In5 Mg6 Sb1 (P2/m); r2SCAN meta-GGA; elastic constant (C11) 69.3 GPa; elastic constant (C12) 32.3 GPa; elastic constant (C13) 42.5 GPa; elastic constant (C22) 71.3 GPa; elastic constant (C23) 33.2 GPa; elastic constant (C33) 66.1 GPa
Ge4 Ir1 Ni3 (Pm); r2SCAN meta-GGA; elastic constant (C11) 256 GPa; elastic constant (C12) 155 GPa; elastic constant (C13) 116 GPa; elastic constant (C22) 202 GPa; elastic constant (C23) 116 GPa; elastic constant (C33) 225 GPa
Ca3 La1 Sn2 (Pmc21); r2SCAN meta-GGA; elastic constant (C44) 16.3 GPa; elastic constant (C55) 35.1 GPa; elastic constant (C66) 23.5 GPa
RhGeF6 (P-1); r2SCAN meta-GGA; elastic constant (C11) 83.0 GPa; elastic constant (C12) 5.0 GPa; elastic constant (C13) 35.9 GPa; elastic constant (C22) 59.8 GPa; elastic constant (C23) 30.1 GPa; elastic constant (C33) 88.4 GPa
Fe1 Sc5 (C2/m); r2SCAN meta-GGA; elastic constant (C46) -2.2 GPa
Pt2 S2 Y7 (Imm2); r2SCAN meta-GGA; elastic constant (C11) 129 GPa; elastic constant (C12) 56.9 GPa; elastic constant (C13) 53.1 GPa; elastic constant (C22) 120 GPa; elastic constant (C23) 36.9 GPa; elastic constant (C33) 80.5 GPa
B1 Ir2 Zn2 (Cmcm); r2SCAN meta-GGA; elastic constant (C44) 89.1 GPa; elastic constant (C55) 75.7 GPa; elastic constant (C66) 49.5 GPa
Sr2InReN4 (P-1); r2SCAN meta-GGA; elastic constant (C11) 118 GPa; elastic constant (C12) 41.3 GPa; elastic constant (C13) 54.9 GPa; elastic constant (C22) 77.6 GPa; elastic constant (C23) 36.4 GPa; elastic constant (C33) 126 GPa
B7 Cl7 Pr8 (P-1); r2SCAN meta-GGA; elastic constant (C24) 2.2 GPa; elastic constant (C25) -0.1 GPa; elastic constant (C26) 0.0 GPa; elastic constant (C34) 6.7 GPa; elastic constant (C35) -0.2 GPa; elastic constant (C36) -0.1 GPa
CaMgAu2 (R-3m); r2SCAN meta-GGA; elastic constant (C11) 108 GPa; elastic constant (C12) 51.8 GPa; elastic constant (C13) 32.5 GPa; elastic constant (C33) 42.5 GPa; elastic constant (C44) 24.4 GPa; elastic constant (C14) 4.7 GPa
N12 P6 Se1 Zn4 (I-43m); r2SCAN meta-GGA; elastic constant (C11) 254 GPa; elastic constant (C12) 121 GPa; elastic constant (C44) 102 GPa
La6 P1 Se5 (C2/m); r2SCAN+rVV10; elastic constant (C44) 62.3 GPa; elastic constant (C55) 61.6 GPa; elastic constant (C66) 41.9 GPa; elastic constant (C15) -27.9 GPa; elastic constant (C25) 27.9 GPa; elastic constant (C35) -0.1 GPa
β-BaMo2TeO9; r2SCAN meta-GGA; elastic constant (C44) 34.9 GPa; elastic constant (C55) 27.2 GPa; elastic constant (C66) 25.6 GPa; elastic constant (C15) 0.1 GPa; elastic constant (C25) 3.7 GPa; elastic constant (C35) -2.0 GPa
La2Ni3Si (Fmmm); r2SCAN meta-GGA; elastic constant (C44) 12.3 GPa; elastic constant (C55) 25.7 GPa; elastic constant (C66) 11.2 GPa
C4H14MgN2O10P2 (P21); r2SCAN+rVV10; elastic constant (C44) 23.6 GPa; elastic constant (C55) 14.3 GPa; elastic constant (C66) 17.6 GPa; elastic constant (C15) -0.1 GPa; elastic constant (C25) 1.8 GPa; elastic constant (C35) 0.8 GPa
Bi2 O11 Sr6 (P1); r2SCAN meta-GGA; elastic constant (C45) 1.7 GPa; elastic constant (C46) -0.3 GPa; elastic constant (C56) -0.3 GPa
Fe1 O6 Ru3 (Cmmm); r2SCAN+U; elastic constant (C44) 51.1 GPa; elastic constant (C55) 59.5 GPa; elastic constant (C66) 115 GPa
Al4 Tb1 (Imma); r2SCAN meta-GGA; elastic constant (C11) 169 GPa; elastic constant (C12) 44.4 GPa; elastic constant (C13) 40.9 GPa; elastic constant (C22) 142 GPa; elastic constant (C23) 37.8 GPa; elastic constant (C33) 190 GPa
Sr2NiGe3 (Pmm2); r2SCAN meta-GGA; elastic constant (C11) 113 GPa; elastic constant (C12) 23.9 GPa; elastic constant (C13) 59.3 GPa; elastic constant (C22) 98.4 GPa; elastic constant (C23) 16.1 GPa; elastic constant (C33) 138 GPa
gamma-silver iodide; r2SCAN+rVV10 and r2SCAN; elastic constant (C11) 35.0 GPa; elastic constant (C12) 31.0 GPa; elastic constant (C44) 6.4 GPa
Y6PdAs2Se3 (C2/m); r2SCAN meta-GGA; elastic constant (C11) 151 GPa; elastic constant (C12) 33.8 GPa; elastic constant (C13) 35.6 GPa; elastic constant (C22) 138 GPa; elastic constant (C23) 67.6 GPa; elastic constant (C33) 131 GPa
bismuth scandate (Pnma); r2SCAN meta-GGA; elastic constant (C44) 84.5 GPa; elastic constant (C55) 68.5 GPa; elastic constant (C66) 87.0 GPa
Be1 I4 Li2 (I-42m); r2SCAN+rVV10; elastic constant (C11) 18.9 GPa; elastic constant (C12) 7.6 GPa; elastic constant (C13) 13.7 GPa; elastic constant (C33) 22.5 GPa; elastic constant (C44) 9.5 GPa; elastic constant (C66) 5.6 GPa
Co4 Fe5 Ge1 (C2/m); r2SCAN meta-GGA; elastic constant (C46) -23.0 GPa